With r²SCAN, we obtain for TaLaNbOx glass (Ta:La:Nb = 51:34:15) (remark: a learned potential made the glass) an ε(0) of 21.360.

Calculations on In5GaP6 in P3m1 with GFN1-xTB (tight binding) yield a Voigt–Reuss–Hill shear modulus of 26.14 GPa, a Hill Young's modulus E_H of 69.63 GPa, a second-order elastic constant C11 of 103.1 GPa, a second-order elastic constant C12 of 53.38 GPa, a second-order elastic constant C13 of 43.76 GPa and a second-order elastic constant C33 of 134.5 GPa.

With r2SCAN+rVV10, we obtain for the (110) surface of La5ZnTe4 in I4/m (ending in LaTe over Te) a γ_surf of 0.79 J/m².

With r²SCAN, we obtain for the tetragonal UMn2Ge2(001) surface in No. 139 (half a plane of U termination above Ge) a half the trace of the surface stress tensor (tensile positive) of 0.1 N/m.

Calculations on Cu4In3Si4BS16 in P-4 with HSE06 yield a calculated band-gap energy of 3.03 eV.

Calculations on tetragonal Y4Pt in No. 122 with r²SCAN yield a magnetic moment on the yttrium atom of 0.08 μ_B.

Calculations on Ti5RuRh4 in P4/mmm with r²SCAN yield a mean Bader atomic volume of titanium of 9.5 Å^3, a mean Bader atomic volume of ruthenium of 20.1 Å^3 and a mean Bader atomic volume of rhodium of 19.8 Å^3.

Calculations on the orthorhombic SrMg3Si3(110) surface in No. 63 (Sr termination above Mg) with r²SCAN yield a half the trace of the surface stress tensor (tensile positive) of 0.5 N/m.

Calculations on monoclinic Ca4Te3I2 in No. 12 with r2SCAN+rVV10 shifted to the HSE06 gap yield a principal refractive index at 589 nm (axis inclined 50° to c) of 2.30, a refractive index at 589 nm for light polarized at 21° to a of 2.36 and a n_b(589 nm) of 2.38.

With r²SCAN, we obtain for orthorhombic La2AgAlS5 in No. 36 an electron–LO-phonon coupling constant α_e of 2.23, an E_b (electron polaron) of 72 meV, a hole Fröhlich parameter α_h of 2.42, a hole-polaron binding energy E_b of 80 meV and a polaron effective mass m_p* (holes) of 2.6 m₀.

With r²SCAN, we obtain for SrBi2InO6 in R3 a magnetic moment per atom of 0.09 Bohr magnetons per atom.

Calculations on CuInTeS in Cc with r2SCAN+rVV10 yield a modulus of the indium nuclear quadrupole coupling e²Qq/h of 23.4 MHz, a highest nuclear quadrupole resonance frequency of indium of 3.87 MHz, an EFG V_zz (Te) of -27.3 ×10²¹ V/m², a η of the EFG at Te of 0.34, an EFG V_zz (S) of -5.58 ×10²¹ V/m² and a η of the EFG at S of 0.94.